formula & space group & system & functional & calculated smallest direct gap [eV] \\
\hline
orthorhombic Sr₂ZnPBi & Cmc2₁, no. 36 & at 4 GPa & HSE12 & 0.625 \\